We ran DFT-r2SCAN on SrCaNF (space group R3m) and found that its formation energy is -2.15 eV/atom.
We ran DFT-r2SCAN on GdGaO3 (gadolinium orthogallate) (space group R-3c, #167) and found that its volume is 11.2 Å³/atom.